Calculated properties

| compound | symmetry | theory | result |
|---|---|---|---|
| Sr3TeO6 | R-3 | r2SCAN meta-GGA | gap slope with pressure 63.0 meV/GPa; computed gap slope with log volume -6.12 eV; computed least direct gap slope with log volume -6.66 eV; hydrostatic bulk modulus 97.1 GPa |
| V2OF8 | P-1 | r²SCAN+U+rVV10 | bulk modulus 21 GPa |
| Zr6Nb2O17 | C2 | r2SCAN meta-GGA | mean Bader basin volume (Zr) 9.8 Å³; mean Bader basin volume (Nb) 8.8 Å³; mean Bader basin volume (O) 11.4 Å³ |
| Sc3Zn2Al4 | C2/m | r2SCAN meta-GGA | resistivity times mean free path along worst axis 17.7 ×10⁻¹⁶ Ω m² |